DFT results

crystal	symmetry	functional	cell volume [Å³]	number of atoms in the cell
TaHfB4	No. 47	PBEsol	56.07	6